Task: estimate the DFT-PBEsol result for Ga$_3$AlSb$_3$As [No. 6].
Answer: lowest optical phonon at the zone centre (negative if imaginary) 41.35 cm⁻¹

Task: estimate the r2SCAN and HSE06 result for the yttrium ruthenium oxide Y$_3$RuO$_7$ [No. 38].
Answer: highest polar longitudinal frequency 816 cm-1

Q: What does HSE06 with spin–orbit coupling give for hole-type charge carriers in C$_{12}$H$_{24}$MgO$_2$ [No. 2] (remark: The holes are so heavy that they may hop rather than move in bands, which the calculation assumes)?
A: The Seebeck coefficient at 600 K (doping 1e+18 per cm³) is 698 μV/K, the Seebeck coefficient at 600 K (doping 1e+19 per cm³) is 499 μV/K, the Seebeck coefficient at 600 K (doping 1e+20 per cm³) is 299 μV/K and the Seebeck coefficient at 600 K (doping 1e+21 per cm³) is 75 μV/K.

Q: What does DFT-r2SCAN give for the titanium cobalt phosphide Ti$_2$CoP [No. 11]?
A: The interband ε2 (3 eV) is 19 and the interband ε2 (5 eV) is 9.3.

Q: What does DFT-r2SCAN give for the (112) surface of MgGeSb2 [I-42d]?
A: The surface energy is 0.49 J/m².

Q: What does DFT-r2SCAN give for the yttrium silver selenide Y$_2$AgSe [No. 194]?
A: The formation energy is -1.07 eV per atom.

Task: estimate the DFT-r2SCAN result for the (103) surface of Y3GeSe2 [Immm].
Answer: surface energy 0.70 J/m²

Q: What does r2SCAN+U give for Sr2InPuO6 [P21/c]?
A: The nearest neighbours (Pu–O) is 2.14 Å, the nearest neighbours (In–O) is 2.17 Å and the nearest neighbours (Sr–O) is 2.51 Å.